First-principles data

At the DFT (PBEsol) level, tetragonal Sn₂MgCa (space group P4/mmm) shows a total magnetic moment of 0.00 μB per formula unit.
At the r2SCAN meta-GGA level, tetragonal Be₄Pd₅P (space group P4/mmm) shows a total magnetic moment of 0.00 μB per formula unit.
At the r2SCAN+U level, triclinic NiGe₂SiO₇ (space group P1) (remark: the magnetic order is undecided) shows a total magnetic moment of 0.00 μB per formula unit.
According to r2SCAN+rVV10, hexagonal Ga₃Cs₃C₁₆ (space group P6/mmm) has a total magnetic moment of 0.00 μB per formula unit.
At the r2SCAN meta-GGA level, trigonal Sc₃Bi₂Ca₃S₄ (space group P3̄m1) shows a total magnetic moment of 0.00 μB per formula unit.
At the DFT (PBEsol) level, cubic Mn₄NiCuO₈ (space group F4̄3m) (remark: another spin order may be lower) shows a total magnetic moment of 11.00 μB per formula unit.
According to r2SCAN+U, monoclinic Ni₃Zn₂Cd₃Mg₁₃O₂₁ (space group Cm) (remark: the magnetic order is undecided) has a total magnetic moment of 6.00 μB per formula unit.
At the r2SCAN+rVV10 level, orthorhombic Sn₂RbF₅ (space group Imm2) shows a total magnetic moment of 0.00 μB per formula unit.
According to r2SCAN meta-GGA, Fe2BiNbO6 (space group R3) (remark: another spin order may be lower) has a total magnetic moment of 8.0 μB per formula unit.
At the HSE06 hybrid DFT level, CaAl2Si2-type Mg₂BaAs₂ (space group P3̄m1) shows a total magnetic moment of 0.00 μB per formula unit.
At the DFT (PBE) level, cubic InCu₂Ce (space group Fm3̄m) shows a total magnetic moment of 0.00 μB per formula unit.
At the r2SCAN+U level, Hg-1212 (Hg1212) shows a total magnetic moment of 0.00 μB per formula unit.
At the r2SCAN meta-GGA level, monoclinic GaPd₂Sb (space group P2₁/c) shows a total magnetic moment of 0.00 μB per formula unit.
According to r2SCAN meta-GGA, orthorhombic Mn₅Cu₂NdO₁₂ (space group Immm) (remark: 4f moments left out) has a total magnetic moment of 16.0 μB per formula unit.
According to r2SCAN meta-GGA, trigonal MgCs₂Ge₄ (space group P3m1) has a total magnetic moment of 0.00 μB per formula unit.
According to r2SCAN meta-GGA, VRu2Zn (space group Fm-3m) has a total magnetic moment of 0.00 μB per formula unit.
At the r2SCAN+rVV10 level, NaLi(N3)2 (space group Pnma) shows a total magnetic moment of 0.00 μB per formula unit.
At the DFT (PBEsol) level, tetragonal Th₂Ac (space group I4/mmm) shows a total magnetic moment of 0.00 μB per formula unit.
At the r2SCAN+U level, rhombohedral Cu₃NiO₆H₆Cl₂ (space group R3̄m) shows a total magnetic moment of 0.00 μB per formula unit.
According to DFT (PBE), CsBaI3 (space group Pnma) has a total magnetic moment of 0.00 μB per formula unit.
At the r2SCAN meta-GGA level, cubic Al₂CuPd (space group Fm3̄m) shows a total magnetic moment of 0.00 μB per formula unit.
At the r2SCAN+U level, rhombohedral WIn₃O₆ (space group R3̄) shows a total magnetic moment of 0.00 μB per formula unit.
According to BEEF-vdW, orthorhombic CuNi₆Ir (space group Fmmm) (remark: another spin order may be lower) has a total magnetic moment of 3.98 μB per formula unit.
According to r2SCAN meta-GGA, rhombohedral ThMgF₆ (space group R3̄) has a total magnetic moment of 0.00 μB per formula unit.
According to DFT (PBEsol), SrCoCu4 (space group P-6m2) (remark: another spin order may be lower) has a total magnetic moment of 0.82 μB per formula unit.
According to r2SCAN meta-GGA, rhombohedral CdTi₃C₂ (space group R3m) has a total magnetic moment of 0.00 μB per formula unit.
At the r2SCAN meta-GGA level, NiAs-type scandium monotelluride (space group P6₃/mmc) shows a total magnetic moment of 0.00 μB per formula unit.
According to DFT (PBE), cubic Ga₆MnSc₂ (space group Fm3̄m) has a total magnetic moment of 2.20 μB per formula unit.
At the HSE06 hybrid DFT level, rhombohedral Mn₂BiSbO₆ (space group R3) (remark: another spin order may be lower) shows a total magnetic moment of 8.0 μB per formula unit.
At the HSE06 hybrid DFT level, tetragonal Ni₄FeMnSi₂ (space group P4/mmm) (remark: another spin order may be lower) shows a total magnetic moment of 8.86 μB per formula unit.
According to r2SCAN meta-GGA, monoclinic InMg₂AgS₄ (space group Cm) has a total magnetic moment of 0.00 μB per formula unit.
According to r2SCAN+rVV10, SrCaSi (space group Pnma) has a total magnetic moment of 0.00 μB per formula unit.